Computed values

r²SCAN+U gives CsO8S2V (space group P-3) (at 300 K) a v_median of heat carriers along the axis of largest κ of 1.9 km s⁻¹.
r²SCAN+U predicts that F4MnV (space group Cmmm) (at 300 K) has a v_median of heat carriers along the axis of largest κ of 2.7 km s⁻¹ and a median τph (heat carriers, highest-κ direction) of 4.8 ps.
r²SCAN+rVV10 predicts that AlGeSe3 (space group P-31m) (at 600 K) has a v_median of heat carriers along the axis of largest κ of 2.5 km s⁻¹ and a median τph (heat carriers, highest-κ direction) of 8.8 ps.
r²SCAN+U predicts that CoMnO7P2 (space group P1) (at 300 K) has a median group velocity of heat-carrying phonons of 2.8 km s⁻¹.
r²SCAN+U+rVV10 gives BrOV (space group Pmmn) (at 600 K) a median group velocity vg of the heat carriers in the most thermally resistive direction of 1.4 km s⁻¹ and a median lifetime of heat-carrying phonons along the direction of lowest thermal conductivity of 19 ps.
r2SCAN predicts that Ag3Ca2O6Ta (space group C2/m) (at 600 K) has a v_median of heat carriers along the axis of largest κ of 3.4 km s⁻¹ and a median τph (heat carriers, highest-κ direction) of 4.5 ps.
r2SCAN gives La2CuTiS5 (space group Cmc21) (at 300 K) a v_median of heat carriers along the axis of largest κ of 2.0 km s⁻¹ and a median τph (heat carriers, highest-κ direction) of 11 ps.
r2SCAN gives Ca2Zn2P3 (space group C2/m) (at 300 K) a median group velocity vg of the heat carriers in the most thermally resistive direction of 2.0 km s⁻¹ and a median lifetime of heat-carrying phonons along the direction of lowest thermal conductivity of 11 ps.
r2SCAN gives Al4GeO8 (space group C2/m) (at 600 K) a v_median of heat carriers along the axis of largest κ of 3.7 km s⁻¹ and a median τph (heat carriers, highest-κ direction) of 2.5 ps.
r2SCAN gives SrAs2O6 (space group P-31m) (at 600 K) a v_median of heat carriers along the axis of largest κ of 2.7 km s⁻¹ and a median τph (heat carriers, highest-κ direction) of 3.7 ps.
r2SCAN predicts that ScGaS3 (space group Pnma) (at 600 K) has a v_median of heat carriers along the axis of largest κ of 2.2 km s⁻¹ and a median τph (heat carriers, highest-κ direction) of 11 ps.
r²SCAN+rVV10 gives Yb(OH)2Cl (space group Pnma) (at 300 K) a v_median of heat carriers along the axis of largest κ of 1.9 km s⁻¹ and a median τph (heat carriers, highest-κ direction) of 6.3 ps.